Computed values

crystal & space group & method & result \\
\hline
Ba2NdO6Ru & No. 12 & DFT (r2SCAN) & mean Ru spin moment together with the spin it induces in its surroundings 2.91 μ_B \\
CaF5Ti & No. 15 & r2SCAN+U & mean Ti spin moment together with the spin it induces in its surroundings 1 μ_B \\
CsF6LiRu & No. 149 & DFT (r2SCAN) & mean Ru spin moment together with the spin it induces in its surroundings 2 μ_B \\
Mo2FeB2 (molybdenum iron boride) & No. 71 & DFT (r2SCAN) & mean Fe spin moment together with the spin it induces in its surroundings 1.71 μ_B \\
Bi2CuO4 & I4/mmm & DFT (r2SCAN) & mean Cu spin moment together with the spin it induces in its surroundings 0.60 μ_B \\
Cu2MnSiTe4 & No. 121 & r2SCAN+rVV10 & mean Mn spin moment together with the spin it induces in its surroundings 5 μ_B \\
In2LaY & No. 47 & DFT (r2SCAN) & mean La spin moment together with the spin it induces in its surroundings 0.30 μ_B \\
HfMn4In & F-43m & DFT (r2SCAN) & mean Mn spin moment together with the spin it induces in its surroundings 2.99 μ_B \\